DFT results

amorphous As44Ge20Se36 was studied in r2SCAN+rVV10 (remark: a learned potential made the glass), where its phonon entropy Sph (T = 300 K) equals 4.69 k_B per atom and its ZPVE equals 28.4 meV per atom.